Simulation summary

* Ni3Cu (Pmmm): r²SCAN states at the Fermi level 1.08 per eV per atom
* NdCrOSe₂ (C2/m, No. 12): r²SCAN states at the Fermi level 0.064 per eV per atom
* iron trihydride (Pm3̄m, No. 221): r²SCAN states at the Fermi level 0.30 per eV per atom
* CaMgPt (Pnma): r²SCAN states at the Fermi level 0.34 per eV per atom
* Lu₂Ni₂In (Cmmm, No. 65): r²SCAN states at the Fermi level 0.49 per eV per atom
* Mg₂SnN (R3̄m, No. 166): r²SCAN states at the Fermi level 0.24 per eV per atom
* Y₈As₃Se₄ (C2/m, No. 12): r2SCAN+rVV10 states at the Fermi level 0.39 per eV per atom
* MnPdZn₂ (Fm3̄m, No. 225): r²SCAN states at the Fermi level 0.32 per eV per atom
* BaAuIn₂ (Cmcm, No. 63): r²SCAN states at the Fermi level 0.46 per eV per atom
* TiMn₄Co₁₀Ga₅ (R3̄m, No. 166): r²SCAN states at the Fermi level 0.43 per eV per atom
* La₂ZrNi₉ (R3̄m, No. 166): r²SCAN states at the Fermi level 0.75 per eV per atom
* NaTl2 (I4/mmm): r²SCAN states at the Fermi level 0.34 per eV per atom